DFT results

DFT-r2SCAN gives Mg4Sn2Bi [P21/m] a wavelength of the dip in reflectivity of 570 nm and a R_min at the reflectivity dip of 64 %.

DFT-r2SCAN gives hexagonal Zr3In3Al2 [P-62m] a wavelength of the dip in reflectivity of 430 nm and a R_min at the reflectivity dip of 45 %.

r2SCAN+rVV10 gives monoclinic Hf3Te4 [C2/m] a wavelength of the dip in reflectivity of 630 nm and a R_min at the reflectivity dip of 28 %.

DFT-r2SCAN predicts that tetragonal Y5Sc4Ir4 [I4/m] has a wavelength of the dip in reflectivity of 520 nm and a R_min at the reflectivity dip of 43 %.